Computed values

- Cs₂ZnS₂ (Ibam, orthorhombic): r²SCAN+rVV10 shifted to the HSE06 gap energy at which direct absorption first reaches 1 per micrometre 3.95 eV, computed blueshift of the absorption onset from the bandgap 0.15 eV, energy at which direct absorption first reaches 10 per micrometre 4.48 eV, direct contribution to the absorption coefficient at 589 nm 0.00 per μm, ideal solar cell efficiency for a 0.5 μm thick absorber with direct absorption only 0.1 %
- La₄InSn₃ (Pmm2, orthorhombic): r²SCAN shear modulus 29.7 GPa, elastic modulus 75.8 GPa, Poisson ratio (ν) 0.28, calculated density 6.56 g/cm^3, hydrostatic bulk modulus 56.6 GPa, universal anisotropy index A^U 1.2
- Ba3SrS4 (Cmmm): HSE computed bandgap energy 3.13 eV
- KTlHfTe₃ (P2₁/m, monoclinic): r²SCAN+rVV10 E_above_hull 0.0 meV per atom, cohesive energy Ec 3.84 eV/atom, calculated density 6.64 g/cm^3, E_form (SOC) -0.903 eV/atom